DFT results

hybrid DFT (HSE06) run on SrAsO₃ in Cm finished: computed energy gap = 4.5 eV
HISS run on HgFe₂Y₃ in P4/mmm (remark: not the ground state) finished: computed energy gap = 0.0 eV
hybrid DFT (HSE06) run on VBr2Cl in Cmcm finished: computed energy gap = 2.6 eV
hybrid DFT (HSE06) run on Hg₂BiCsS₄ in I222 finished: computed energy gap = 2.1 eV
hybrid DFT (HSE06) run on CsCu2MoBr8 in C2/m finished: computed energy gap = 0.5 eV
DFT (r2SCAN) run on CaSn3 in Pm-3m finished: computed energy gap = 0.0 eV
DFT (r2SCAN) run on Mg₅SrSi₂ in Immm finished: computed energy gap = 0.0 eV
hybrid DFT (HSE06) run on Pu₂InCl₆ in P3̄1m finished: computed energy gap = 0.7 eV
DFT (r2SCAN) run on IrRhTaMg in I4̄m2 finished: computed energy gap = 0.0 eV
DFT (LDA) run on CdCu₂GeSe₂Te₂ in Fmm2 finished: computed energy gap = 0.0 eV
DFT-PBEsol run on InPt₆Ge in Fmmm finished: computed energy gap = 0.0 eV
hybrid DFT (HSE06) run on SrSeO₃ in Pnma finished: computed energy gap = 5.3 eV
DD-r²SCANH run on HoGaO3 in Pnma (remark: 4f levels left out) finished: computed energy gap = 7.0 eV
DFT (r2SCAN) run on PdAu3 in P63/mmc, (0001) surface, 9.4 Å film finished: computed energy gap = 0.0 eV
GFN1-xTB (tight binding) run on 3R-NbSe₂ in R3m, -0.5% [112̄0] uniaxial strain (remark: doubtful: it relaxed to a cell whose proportions differ from the given one's by over 8%) finished: computed energy gap = 0.0 eV [experiment: unstrained NbSe2 (trigonal prismatic polymorph): band gap 0 eV (a metal, no gap)]
hybrid DFT (HSE06) run on CuTl₂CsBr₅ in I4/mcm finished: computed energy gap = 0.6 eV
LAK run on SrNiO3 in Pm-3m finished: computed energy gap = 0.0 eV
hybrid DFT (HSE06) run on SmNdCl₃ in C2/m (remark: 4f levels left out) finished: computed energy gap = 1.1 eV
DFT (LDA) run on V5Se4 in I4/m finished: computed energy gap = 0.0 eV
sX-LDA run on TaPb₂ScO₆ in P4/mbm, -1% [100] uniaxial strain finished: computed energy gap = 2.4 eV
hybrid DFT (HSE06) run on BaSr2PbCl8 in Pmmm finished: computed energy gap = 5.4 eV
DFT (r2SCAN) run on VTa₂B₄ in Immm finished: computed energy gap = 0.0 eV
DFT-PBEsol run on Cd3Zn4Se7 in R3m, +1% biaxial strain in the (0001) plane finished: computed energy gap = 0.7 eV
HISS run on ZnCdGe in Cmcm finished: computed energy gap = 0.0 eV
hybrid DFT (HSE06) run on SnSe₂ in I4̄2d, [110] axis strained by -4.5%, remaining dimensions unchanged finished: computed energy gap = 2.3 eV [experiment: unstrained SnSe2 (CdI2 type, P-3m1): band gap 0.97 eV (single crystal, 300 K, indirect, forbidden transitions, optical absorption edge)]
hybrid DFT (HSE06) run on Sc₂LiNaS₄ in P3m1, -4.5% (0001) biaxial strain finished: computed energy gap = 2.0 eV
vdW-DF-cx run on InRh₃ in I4/mmm, in the unit cell of Pd₃In finished: computed energy gap = 0.0 eV
hybrid DFT (HSE06) run on Cu₄Ag₃F₁₂ in I4/mmm finished: computed energy gap = 0.0 eV
hybrid DFT (HSE06) run on Cs2HgClBr3 in Immm finished: computed energy gap = 2.2 eV
hybrid DFT (HSE06) run on WS₃ in P6/mmm finished: computed energy gap = 0.0 eV
hybrid DFT (HSE06) run on AuNaS in Ccce finished: computed energy gap = 3.2 eV
HISS run on B-Ta₂O₅ in C2/c, under 3 GPa pressure finished: computed energy gap = 5.6 eV [experiment: Ta2O5 (orthorhombic) at ambient pressure: band gap 4.1 eV]